Cu2MoTe4 (I-42m, tetragonal) by r2SCAN+rVV10 → hole mass (in the ab plane) 0.50 m_e, hole mass (along c) 1.5 m_e